{"formula": "Li2GeO3 (lithium metagermanate)", "sg": "Cmc2_1, #36", "xc": "r²SCAN", "frequency of the most intense Raman mode [cm-1]": 810, "percentage share of the strongest Raman line in the spectrum's area": 31, "Raman scattering efficiency of the most intense mode [×10⁻⁹ per cm per sr]": 65, "total Raman scattering efficiency [×10⁻⁹ per cm per sr]": 210, "mean optical dielectric constant": 2.86}
{"formula": "Ti2Ni9Cu", "sg": "P4/mmm, #123", "xc": "r²SCAN", "principal EFG component V_zz at the Ti site [×10²¹ V/m²]": 0.03, "principal EFG component V_zz at the Cu site [×10²¹ V/m²]": 0.19, "EFG asymmetry parameter η at the Cu site": 0.00, "absolute value of eQV_zz/h at the copper nucleus [MHz]": 1.03, "highest zero-field quadrupole resonance frequency of the Cu nuclei [MHz]": 0.517}